DFT results

CoB(001) (Pnma) grown on GdGaO₃(110) (Pnma) by r2SCAN+rVV10 (remark: this method failed a lab check: work of separation) → separation work 1.86 J/m²
hexagonal I₆OSr₄ (P6₃mc), temp. 300 K by r2SCAN+rVV10 → median heat-carrier MFP 16 nm, median heat-carrier speed 1.5 km s⁻¹, median lifetime of heat-carrying phonons 8.1 ps
Ga13CN (R3m) by PET-OMat-S (machine-learned potential) → Voigt–Reuss–Hill shear modulus 32.42 GPa, Hill-averaged Young's modulus 82.29 GPa, maximum phonon frequency at Γ (simulation cell) 644.7 cm^-1, ν_H 0.269, longitudinal sound velocity v_l (polycrystalline) 4.489 km s⁻¹, v_t (polycrystal) 2.524 km s⁻¹
triclinic GaIn₅Mg₄ (P1̄) by r2SCAN → intraband plasma frequency 7.51 eV, Fermi velocity v_F (rms) 11.6 ×10⁵ m/s, ρλ 10.8 ×10⁻¹⁶ Ω m², lowest free-carrier plasma energy 6.88 eV, largest principal value of ω_p 7.90 eV, ρλ product along the best axis 9.84 ×10⁻¹⁶ Ω m²
tetragonal CuTi₄Zn₅ (P4/mmm) by r2SCAN → maximum ρλ over the transport axes 25.4 ×10⁻¹⁶ Ω m², current spin polarisation P 3 %
tetragonal Co₄Fe₃Zn (P4/mmm) by r2SCAN → heat of formation -0.15 eV per atom
triclinic C₁₆H₁₈Cu₃N₂O₁₈P₄ (P1̄) by r2SCAN+rVV10 → principal EFG component V_zz at the N site 1.76 ×10²¹ V/m², nitrogen electric field gradient (EFG) asymmetry parameter 0.55, absolute value of the nuclear quadrupole coupling constant of nitrogen 0.870 MHz, maximum nitrogen nuclear quadrupole resonance (NQR) frequency 0.773 MHz
tetragonal H₄KMgRb (I4mm), 20 GPa by PBEsol+D4 (remark: without LO-TO splitting) → highest Γ-point phonon frequency 1859 cm^-1